Simulation summary

Q: What does GW (G0W0@r2SCAN) give for chalcopyrite In$_{0.5}$Al$_{0.5}$As?
A: The computed minimum direct band gap is 1.82 eV, the quasiparticle renormalization factor Z at the VBM is 0.77, the CBM quasiparticle weight Z is 0.79, the computed E$_g$ (with SOC) is 1.73 eV and the computed E$_g$^dir (with SOC) is 1.73 eV.

Task: estimate the HSE06 result for cubic Ca$_4$Mg$_4$Fe$_3$H$_{22}$ (P-43m, No. 215).
Answer: computed minimum direct band gap 3.82 eV and computed E$_g$ (with SOC) 3.80 eV

Q: What does r2SCAN+D3 give for chalcopyrite silver indium selenide (I-42d, No. 122)?
A: The computed minimum direct band gap is 0.41 eV.
Measurements on AgInSe2 (I-42d) find a band gap of 1.24 eV (chalcopyrite, 300 K).

Q: What does GW (G0W0@r2SCAN) give for rhombohedral AgBiSe2 (R-3m)?
A: The computed minimum direct band gap is 1.31 eV, the quasiparticle renormalization factor Z at the VBM is 0.76, the CBM quasiparticle weight Z is 0.79 and the computed E$_g$^dir (with SOC) is 0.96 eV.